Simulation summary

With HSE06+D3, we obtain for sigma-Ta2Al a conventional cell volume of 488.1 Å³ and a number of formula units Z of 10.
Calculations on HgGe3C2 [P3m1, #156] with SG4 yield a unit-cell volume of 97.66 Å³ and a number of formula units Z of 1.